amorphous HfO2–largely disordered LuY interface by r²SCAN (remark: a learned potential made the glass) → electrode work function (WF) after interface cleavage 3.025 eV, work of separation W_sep without relaxation 4.563 J/m^2
W3Bi on amorphous Al2O3 by r²SCAN (remark: a learned potential made the glass) → electrode work function (WF) after interface cleavage 4.067 eV, work of separation W_sep without relaxation 0.235 J/m^2
amorphous ZrO2–LaRh interface by r²SCAN (remark: a learned potential made the glass) → electrode work function (WF) after interface cleavage 2.762 eV, work of separation W_sep without relaxation 3.114 J/m^2
amorphous HfO2–Ni3Cr interface by r²SCAN (remark: a learned potential made the glass) → electrode work function (WF) after interface cleavage 4.347 eV, work of separation W_sep without relaxation 2.226 J/m^2
amorphous Al2O3–largely disordered LaTa interface, interfacial oxygen 2 nm⁻² by r²SCAN (remark: a learned potential made the glass) → electrode work function (WF) after interface cleavage 2.710 eV, work of separation W_sep without relaxation 3.852 J/m^2
amorphous HfO2–largely disordered Cr3Ca interface by r²SCAN (remark: a learned potential made the glass) → electrode work function (WF) after interface cleavage 2.971 eV, work of separation W_sep without relaxation 4.213 J/m^2
amorphous HfO2–AlRu interface by r²SCAN (remark: a learned potential made the glass) → electrode work function (WF) after interface cleavage 4.184 eV, work of separation W_sep without relaxation 2.473 J/m^2
amorphous Al2O3–crystalline Mo3NbN4 interface by r²SCAN (remark: a learned potential made the glass) → electrode work function (WF) after interface cleavage 3.519 eV, work of separation W_sep without relaxation 1.489 J/m^2
amorphous HfO2–Ag3Ir interface by r²SCAN (remark: a learned potential made the glass) → electrode work function (WF) after interface cleavage 4.177 eV, work of separation W_sep without relaxation 0.621 J/m^2
amorphous Al2O3–Tl3Ba interface by r²SCAN (remark: a learned potential made the glass) → electrode work function (WF) after interface cleavage 2.257 eV, work of separation W_sep without relaxation 1.377 J/m^2
amorphous HfO2–crystalline ReRu interface, interfacial oxygen 2 nm⁻² by r²SCAN (remark: a learned potential made the glass) → electrode work function (WF) after interface cleavage 5.341 eV, work of separation W_sep without relaxation 1.923 J/m^2
Ta3Os on amorphous Al2O3 by r²SCAN (remark: a learned potential made the glass) → electrode work function (WF) after interface cleavage 3.92 eV, work of separation W_sep without relaxation 3.05 J/m^2
amorphous Al2O3–Nb3Cu interface by r²SCAN (remark: a learned potential made the glass) → electrode work function (WF) after interface cleavage 3.96 eV, work of separation W_sep without relaxation 2.09 J/m^2
amorphous HfO2–Ba3Ca interface by r²SCAN (remark: a learned potential made the glass) → electrode work function (WF) after interface cleavage 2.42 eV
MgSi3 on amorphous HfO2 by r²SCAN (remark: a learned potential made the glass) → electrode work function (WF) after interface cleavage 3.698 eV, work of separation W_sep without relaxation 2.300 J/m^2
amorphous HfSiO4–crystalline Zr3TiC4 interface, interfacial oxygen 4.5 nm⁻² by r²SCAN (remark: a learned potential made the glass) → electrode work function (WF) after interface cleavage 4.339 eV
Y3Ti on amorphous HfO2 by r²SCAN (remark: a learned potential made the glass) → electrode work function (WF) after interface cleavage 3.02 eV